Calculated properties

Calculations on VNbC in I-4m2, #119 with PET-MAD-S 1.6 (machine-learned potential) yield a unit cell volume of 153.8 Å³ and a number of atoms in the cell of 12. With PBEsol, we obtain for HfRhPtAl in I-4m2, #119 a cell volume V of 124.2 Å³ and a number of atoms in the cell of 8. With r²SCAN, we obtain for Ta4WCr3N4 in Amm2 a unit cell volume (Z = 2) of 273.1 Å³ and a volume per atom of 11.38 Å³. With r²SCAN, we obtain for Fe3Cr8S16 in I-42d a unit-cell volume of 1958 Å³ and a number of atoms in the cell of 108. With r²SCAN, we obtain for YRh(BO3)2 in R-3, #148 a unit-cell volume (hexagonal axes) of 312.9 Å³ and a number of atoms in the cell of 30. Calculations on Nb2Ni2SiGe in Imma, #74 with HSE06 yield a unit cell volume (24 atoms) of 329.9 Å³ and a volume per atom of 13.75 Å³. Calculations on HfZrFeNi in Amm2, #38 with r²SCAN yield a volume of the unit cell (8 atoms) of 128.1 Å³. Calculations on In4GaAs3N2 in C2/m, #12 with PET-MAD-S 1.6 (machine-learned potential) yield a unit cell volume of 369.4 Å³ and a number of atoms in the cell of 20.